First-principles data

With DFT-HSE06, we obtain for trigonal Fr$_{3}$RbHg$_{2}$F$_{9}$ (P$\bar{3}$m1) a computed band gap E$_{g}$ of 0.00 eV. Calculations on TiFe5 (F-43m) with DFT-PBEsol yield a mean atomic volume of 11.8 Å³/atom. Calculations on tetragonal SrPd$_{2}$Ge$_{2}$ (I4/mmm) with DFT-r2SCAN yield a root-mean-square displacement of Sr along one axis at 0 K of 0.043 Å, a root-mean-square displacement of Pd along one axis at 0 K of 0.044 Å and a root-mean-square displacement of Ge along one axis at 0 K of 0.044 Å. Calculations on Ru-99 Mossbauer data on cubic Ca$_{3}$Ru$_{4}$Ge$_{4}$ (I$\bar{4}$3m) with DFT-r2SCAN yield a Ru isomer shift relative to Ru metal of -0.38 mm/s, a Ru quadrupole coupling constant of -0.34 mm/s, a principal component of the electric field gradient at the ruthenium site of -4.40 ×10²¹ V/m² and a η$_{Q}$(Ru) of 0.00. With r²SCAN+U, we obtain for orthorhombic MgMn$_{4}$O$_{8}$ (Imm2) a NN Mn–O separation of 1.86 Å and a NN Mg–O separation of 1.98 Å. With DFT-r2SCAN, we obtain for orthorhombic Sr$_{2}$Au$_{3}$P (Pmm2) a σ$_{abs}$/V for a small spherical nanoparticle in water at λ = 400–700 nm of 16 μm²/μm³ and a σ$_{abs}$/V for a small spherical nanoparticle in water at λ = 700–1350 nm of 8.3 μm²/μm³. Calculations on Ge on Sn's site in rutile SnO2 (P42/mnm) with r²SCAN with HSE06 band edges yield a no. of unpaired electrons for defect charge +1 of 1 and a no. of unpaired electrons for defect charge 0 of 0.00. With DFT-PBEsol, we obtain for orthorhombic Mg$_{5}$CdHfO$_{8}$ (Immm) a compression modulus of 129 GPa. With DFT-r2SCAN, we obtain for the (10-11) surface of Zr3C (R-3m) (ending in Zr over Zr and C and, on the other side, ending in Zr over C) a mean E$_{surf}$ of 1.94 J m⁻² and a directionally averaged mean tensile surface stress f of 1.2 N/m. With r²SCAN+rVV10, we obtain for Pna21 CdP2(100) on F-43m GaP(110) a work of separation W$_{sep}$ of 1.04 J m⁻², a shortest nearest-neighbour distance across the interface of 2.43 Å and an interface dipole potential of -0.816 eV. Calculations on hexagonal Ca$_{3}$Ag$_{3}$Sb$_{2}$P (P$\bar{6}$2m) with DFT-HSE06 yield a bandgap calculated with spin–orbit coupling (SOC) of 0.00 eV. Calculations on β-silver metavanadate (Cm) (temperature: 300 K) with DFT-r2SCAN yield a v$_{median}$ of heat carriers along the axis of smallest κ of 1.7 km/s and a median τ of heat-carrying phonons along the direction of lowest κ of 4.6 ps. Calculations on tetragonal CdCo$_{2}$P$_{2}$ (I4/mmm) with PBEsol+DMFT yield a computed band gap E$_{g}$ of 0.00 eV. Calculations on the point defect V$_{\mathrm{N}}$ in a-Al$_{0.5}$N$_{0.5}$ (average over sites) with DFT-HSE06 (remark: this method failed its lab check in oxides; a learned potential made the glass) yield an effective correlation energy U for charge state +2 of -0.21 eV and an effective correlation energy U for charge state +1 of 2.11 eV. Calculations on Mg8V5O16 (C2/m) (gap: HSE06, wavelength: 365, period: 100, width: 30, height: 150) with Meep, on r²SCAN+U with the gap of HSE06 yield a wire-grid PER at 365 nm of 0.9 dB and a transmission of the wire grid at 365 nm of 93 %. With DFT-HSE06, we obtain for orthorhombic La$_{3}$AlO$_{6}$ (Cmc2$_{1}$) a computed band gap E$_{g}$ of 5.82 eV. Calculations on Cu2TcBr6 (R-3) with r²SCAN+rVV10 yield a computed band gap E$_{g}$ of 0.71 eV. Calculations on the (010) face of monoclinic ordered Sc$_{0.25}$Ga$_{0.75}$N (Cm) with DFT-r2SCAN yield a surface energy per unit area of 1.60 J m⁻². Calculations on Sn3Bi2Sb6 (R-3m) with r²SCAN+rVV10 yield a density of states at the Fermi energy of 0.20 per eV per atom. Calculations on Ag3VO4 (Pmn21) with r²SCAN + spin-orbit coupling yield a valence-band spin splitting Δ$_{v}$ of 0.00 meV and a conduction band spin-splitting energy of 0.00 meV. Calculations on tetragonal La$_{2}$PdGa$_{8}$ (P4/mmm) with DFT-r2SCAN yield an absolute value of the nuclear quadrupole coupling constant of palladium of 39.3 MHz and a max. NQR freq. (Pd) of 11.8 MHz. Calculations on tetragonal Ba$_{2}$CoSbO$_{6}$ (I4/mmm) (temperature: 600 K) with r²SCAN+U yield a phonon frequency below which 50% of the heat is carried for a grain size of 100 nm of 89 cm-1 and a phonon frequency below which 90% of the heat is carried for a grain size of 100 nm of 317 cm-1. Calculations on trigonal Ba$_{3}$BiFe$_{2}$O$_{9}$ (P$\bar{3}$m1) with r²SCAN+U yield a bandgap calculated with spin–orbit coupling (SOC) of 0.00 eV. With DFT-r2SCAN, we obtain for hexagonal ScPdSn (P$\bar{6}$2m) an optical reflectivity R at 450 nm of 48 %, an optical reflectivity R at 550 nm of 52 %, an optical reflectivity R at 633 nm of 50 % and an optical reflectivity R at 650 nm of 51 %. Calculations on antifluorite magnesium silicide with PBEsol, with the gap widened to HSE06's yield an electronic part of the relative permittivity after widening the bandgap to that of HSE06 of 14.0 and a total (electronic + ionic) dielectric constant with the gap shifted to that of HSE06 of 21.8. With r²SCAN+rVV10, we obtain for orthorhombic Ho$_{3}$TlS (Pnma) a mean atomic volume of 25.1 Å³/atom. With r²SCAN+rVV10 with HSE06 band edges, we obtain for the point defect S$_{\mathrm{Sb}}$ in rhombohedral CdGaSbS (R3m) (at the allowed chemical potentials that minimize its formation energy) a formation energy at the VBM for charge state +1 of 0.26 eV and a formation energy at the VBM for charge state 0 of 1.16 eV. With r²SCAN shifted to the HSE06 gap, we obtain for orthorhombic Cd(HF$_{2}$)$_{2}$ (Fddd) a refractive index n (λ → ∞) of 1.46, an optical permittivity ε$_{opt}$ of 2.14, an index of refraction at 589 nm of 1.47, a long-wavelength Δn of 0.058, a birefringence (λ = 589 nm) of 0.059 and a ν$_{d}$ of 96. Calculations on rhombohedral SmScP$_{2}$ (R$\bar{3}$m) with DFT (LDA) yield a net magnetic moment μ of 1.29 μB per atom. With DFT-r2SCAN, we obtain for tetragonal ordered Mg$_{1.5}$Zn$_{0.5}$In (P4/mmm) a principal component of the electric field gradient at the indium site of -2.63 ×10²¹ V/m², a η$_{Q}$(In) of 0.00, an absolute value of the nuclear quadrupole coupling constant of indium of 49.1 MHz and a max. NQR freq. (In) of 8.18 MHz. With r²SCAN+rVV10 with HSE06 band edges, we obtain for NaCl-type KI(100) on a monoclinic Y$_{2}$MoO$_{6}$(100) substrate a valence band lineup (film measured from the substrate) of 0.273 eV and a conduction band lineup (film measured from the substrate) of 1.65 eV. Calculations on hole transport in BaBiNbO6 (P-31c, no. 163) with r²SCAN + spin-orbit coupling (remark: The holes are so heavy that they may hop rather than move in bands, which the calculation assumes) yield a Seebeck coefficient α for a doping density of 1e+18/cm³ at 300 K of 811 uV/K, a Seebeck coefficient α for a doping density of 1e+19/cm³ at 300 K of 612 uV/K, a Seebeck coefficient α for a doping density of 1e+20/cm³ at 300 K of 415 uV/K and a Seebeck coefficient α for a doping density of 1e+21/cm³ at 300 K of 226 uV/K.